Calculated properties

CaAgSeI (R-3m) | DFT (LDA) | lowest ω_opt(Γ) (< 0 if imaginary) 29.71 cm-1